DFT results

HSE06 + SOC gives positive charge carriers (holes) in Y2SiO5 [No. 62] a thermopower at room temperature for a doping level of 1e+18 cm⁻³ of 752 μV/K, a thermopower at room temperature for a doping level of 1e+19 cm⁻³ of 554 μV/K, a thermopower at room temperature for a doping level of 1e+20 cm⁻³ of 356 μV/K and a thermopower at room temperature for a doping level of 1e+21 cm⁻³ of 164 μV/K.
HSE06 + SOC predicts that electrons in Ge5As2Te8 [P-3m1] has a thermopower at room temperature for a doping level of 1e+18 cm⁻³ of -113 μV/K, a thermopower at room temperature for a doping level of 1e+19 cm⁻³ of -305 μV/K and a thermopower at room temperature for a doping level of 1e+20 cm⁻³ of -105 μV/K.
r²SCAN + SOC gives positive charge carriers (holes) in Ba2Ag2TeSF2 [No. 99] a thermopower at room temperature for a doping level of 1e+18 cm⁻³ of 510 μV/K, a thermopower at room temperature for a doping level of 1e+19 cm⁻³ of 313 μV/K, a thermopower at room temperature for a doping level of 1e+20 cm⁻³ of 126 μV/K and a thermopower at room temperature for a doping level of 1e+21 cm⁻³ of 47 μV/K.
HSE06 + SOC gives conduction electrons in Ba6SnNb4O18 [No. 166] a thermopower at room temperature for a doping level of 1e+18 cm⁻³ of -729 μV/K, a thermopower at room temperature for a doping level of 1e+19 cm⁻³ of -532 μV/K, a thermopower at room temperature for a doping level of 1e+20 cm⁻³ of -340 μV/K and a thermopower at room temperature for a doping level of 1e+21 cm⁻³ of -160 μV/K.
r²SCAN + SOC predicts that conduction electrons in C2H5LiS [No. 14] has a thermopower at room temperature for a doping level of 1e+18 cm⁻³ of -488 μV/K, a thermopower at room temperature for a doping level of 1e+19 cm⁻³ of -292 μV/K, a thermopower at room temperature for a doping level of 1e+20 cm⁻³ of -120 μV/K and a thermopower at room temperature for a doping level of 1e+21 cm⁻³ of -27 μV/K.
r²SCAN+U + SOC predicts that positive charge carriers (holes) in La4NiO8 [No. 65] (remark: The undoped crystal's own electrons and holes change the coefficient by 10 μV/K or more up to 10¹⁹ per cm³ at 900 K, and the second set's often at heavier doping and lower temperature too. Those values hang on the gap, and on giving electrons and holes the same relaxation time. HSE06 gives these bands a gap of 2.18 eV) has a thermopower at room temperature for a doping level of 1e+18 cm⁻³ of 742 μV/K, a thermopower at room temperature for a doping level of 1e+19 cm⁻³ of 544 μV/K, a thermopower at room temperature for a doping level of 1e+20 cm⁻³ of 346 μV/K and a thermopower at room temperature for a doping level of 1e+21 cm⁻³ of 151 μV/K.
r²SCAN + SOC predicts that conduction electrons in Ag2Bi2O2SeS [No. 99] (remark: The undoped crystal's own electrons and holes change the coefficient by 10 μV/K or more up to 10¹⁸ per cm³ at 600 K and up to 10¹⁹ at 900 K, and the second set's often at heavier doping and lower temperature too. Those values hang on the gap, and on giving electrons and holes the same relaxation time. r2SCAN usually makes a gap too narrow. HSE06 gives these bands a gap of 0.92 eV) has a thermopower at room temperature for a doping level of 1e+18 cm⁻³ of -318 μV/K, a thermopower at room temperature for a doping level of 1e+19 cm⁻³ of -142 μV/K and a thermopower at room temperature for a doping level of 1e+20 cm⁻³ of -56 μV/K.
HSE06 + SOC predicts that positive charge carriers (holes) in α-V2O5 has a thermopower at room temperature for a doping level of 1e+18 cm⁻³ of 694 μV/K, a thermopower at room temperature for a doping level of 1e+19 cm⁻³ of 496 μV/K, a thermopower at room temperature for a doping level of 1e+20 cm⁻³ of 300 μV/K and a thermopower at room temperature for a doping level of 1e+21 cm⁻³ of 124 μV/K.
r²SCAN + SOC gives positive charge carriers (holes) in SrHfGeO5 [No. 15] a thermopower at room temperature for a doping level of 1e+18 cm⁻³ of 690 μV/K, a thermopower at room temperature for a doping level of 1e+19 cm⁻³ of 492 μV/K, a thermopower at room temperature for a doping level of 1e+20 cm⁻³ of 295 μV/K and a thermopower at room temperature for a doping level of 1e+21 cm⁻³ of 97 μV/K.
r²SCAN + SOC gives positive charge carriers (holes) in CaPdF6 [No. 148] (remark: The holes are so heavy that they may hop rather than move in bands, which the calculation assumes) a thermopower at room temperature for a doping level of 1e+18 cm⁻³ of 843 μV/K, a thermopower at room temperature for a doping level of 1e+19 cm⁻³ of 645 μV/K, a thermopower at room temperature for a doping level of 1e+20 cm⁻³ of 446 μV/K and a thermopower at room temperature for a doping level of 1e+21 cm⁻³ of 246 μV/K.
HSE06 + SOC predicts that electrons in Sr4ZrTi3O12 [Pmmm] has a thermopower at room temperature for a doping level of 1e+18 cm⁻³ of -594 μV/K, a thermopower at room temperature for a doping level of 1e+19 cm⁻³ of -397 μV/K, a thermopower at room temperature for a doping level of 1e+20 cm⁻³ of -209 μV/K and a thermopower at room temperature for a doping level of 1e+21 cm⁻³ of -71 μV/K.
r²SCAN + SOC predicts that positive charge carriers (holes) in LiInRh4O8 [No. 216] (remark: The undoped crystal's own electrons and holes change the coefficient by 10 μV/K or more up to 10¹⁸ per cm³ at 600 K and up to 10²⁰ at 900 K, and the second set's often at heavier doping and lower temperature too. Those values, of which some even have their sign reversed, hang on the gap, and on giving electrons and holes the same relaxation time. r2SCAN usually makes a gap too narrow. HSE06 gives these bands a gap of 2.36 eV) has a thermopower at room temperature for a doping level of 1e+18 cm⁻³ of 773 μV/K, a thermopower at room temperature for a doping level of 1e+19 cm⁻³ of 575 μV/K, a thermopower at room temperature for a doping level of 1e+20 cm⁻³ of 377 μV/K and a thermopower at room temperature for a doping level of 1e+21 cm⁻³ of 189 μV/K.